First-principles data

When Zn3Al4Ga (R-3m) is calculated with PET-OMAD-S (machine-learned potential), the volume of the conventional unit cell (hexagonal axes, Z = 3) is 375.5 Å³.
When Mo2CClF (P3m1) is calculated with vdW-DF-cx, the volume of the conventional unit cell is 71.80 Å³ and the number of formula units Z is 1.
We ran HSE03 on Cr3MnSn2 (P4mm) and found that its volume of the conventional unit cell is 83.12 Å³ and its number of formula units Z is 1.
We ran rev-vdW-DF2 on TaV2ReS8 (P2/m) and found that its volume of the conventional unit cell (12 atoms) is 213.6 Å³.
We ran PET-OMAD-S+D3(BJ) (machine-learned potential) on sodium hexafluoroarsenate (NaAsF6) (R-3) and found that its volume of the conventional unit cell (hexagonal axes) is 328.2 Å³ and its number of formula units Z is 3.
We ran DFT-r2SCAN on Y2PdCd (P4/mmm) and found that its volume of the conventional unit cell (4 atoms) is 94.87 Å³.
We ran PET-MAD-S 1.6 (machine-learned potential) on RbCdBiI6 (P312) and found that its volume of the conventional unit cell is 428.9 Å³ and its number of formula units Z is 1.
When BaWN3 (P21/c) is calculated with DFT-r2SCAN, the volume of the conventional unit cell is 335.6 Å³ and the number of formula units Z is 4.
When InAl2NP2 (I-4m2) is calculated with PET-OMAD-S (machine-learned potential), the volume of the conventional unit cell (Z = 2) is 212.7 Å³ and the volume per atom is 17.72 Å³.
When Sn3Si3N8 (C2) is calculated with PET-OMat-S+D3(BJ) (machine-learned potential), the volume of the conventional unit cell (28 atoms) is 341.0 Å³.
When SnPtS2Se2 (C2/m) is calculated with PBE+D3(BJ), the volume of the conventional unit cell is 253.9 Å³, the number of atoms in the cell is 12 and the volume per atom is 21.16 Å³.
When BaSrNb2O6 (P4/mmm) is calculated with DFT-r2SCAN, the volume of the conventional unit cell is 134.7 Å³, the number of formula units Z is 1 and the volume per atom is 13.47 Å³.
When alpha-ThSi2-type lanthanum disilicide (I41/amd) is calculated with vdW-DF-cx, the volume of the conventional unit cell (Z = 4) is 257.5 Å³.
We ran DFT-PBEsol on Zr3TiPt4 (P1) and found that its volume of the conventional unit cell (8 atoms) is 143.9 Å³.
When CsCuSiTe2S (C2221) is calculated with DFT-PBEsol, the volume of the conventional unit cell (Z = 4) is 731.8 Å³.
We ran DFT-r2SCAN on LaHg3Al (I4mm) and found that its volume of the conventional unit cell is 241.4 Å³, its number of atoms in the cell is 10 and its volume per atom is 24.14 Å³.
When HfGe (Pnma) is calculated with DFT-PBEsol, the volume of the conventional unit cell is 142.5 Å³ and the number of formula units Z is 4.
When CuNbO3 (R3c) is calculated with DFT-r2SCAN, the volume of the conventional unit cell (hexagonal axes, Z = 6) is 332.7 Å³.
When CoGeWO6 (P42nm) is calculated with r2SCAN+U, the volume of the conventional unit cell (18 atoms) is 187.0 Å³ and the volume per atom is 10.39 Å³.
When SrK2S2 (P-3m1) is calculated with DFT (LDA), the volume of the conventional unit cell (5 atoms) is 139.3 Å³.
When KAg2VO4 (I-42m) is calculated with MACE-MPA-0+D3(BJ) (machine-learned potential), the volume of the conventional unit cell (Z = 2) is 247.1 Å³.
When PdPtS2 (I4122) is calculated with DFT (LDA), the volume of the conventional unit cell is 286.2 Å³, the number of formula units Z is 4 and the volume per atom is 17.89 Å³.
When TlAlPAs (P3m1) is calculated with DFT-r2SCAN, the volume of the conventional unit cell (12 atoms) is 301.4 Å³.
We ran r2SCAN+D3(BJ) on Bi2S2Se (R-3m) and found that its volume of the conventional unit cell (hexagonal axes, 15 atoms) is 406.3 Å³.